Calculated properties

crystal, space group, theory, result
Cd3In, R-3m, DFT (PBE), "cell volume (hexagonal axes, Z = 3) 285.8 Å³"
YNiAg, Pmma, MACE-MPA-0 (machine-learned potential), unit-cell volume 124.1 Å³; number of formula units Z 2
TaNb2N3, C2/m, DFT (PBEsol), volume of the unit cell 250.5 Å³; number of formula units Z 4
ordered In0.75Ga0.25P0.5Sb0.5, R3m, DFT (r2SCAN), unit-cell volume (hexagonal axes) 689.6 Å³; number of atoms in the cell 24
TiCu4As2P2, R-3m, r2SCAN+rVV10, "cell volume (hexagonal axes, 54 atoms) 847.8 Å³"
K2O2, Cmce, HSEsol, cell volume V 291.5 Å³; number of atoms in the cell 16; volume per atom 18.22 Å³
BeNiO3, P63/mmc, r2SCAN+U, unit-cell volume 91.90 Å³; number of atoms in the cell 10
ordered Ga0.75Al0.25As0.5P0.5, P3m1, DFT (PBE), conventional cell volume 177.8 Å³; number of atoms in the cell 8